Calculated properties

Ti3Al7 (space group P-4m2, #115), (115)-oriented surface
functional: r2SCAN
work function Φ: 4.45 eV

D023 HfAl3 (space group I4/mmm), (101) surface, ending in Al over Al and Hf
functional: r2SCAN
work function Φ: 4.14 eV

NbMo4 (space group I4/m, #87), (100)-oriented surface, 10.6 Å film
functional: HISS
work function Φ: 4.25 eV

hcp Mg, (10-10)-oriented surface
functional: r2SCAN
work function Φ: 3.68 eV
measured: Mg (P63/mmc): work function = 3.68 eV (polycrystal, photoelectric)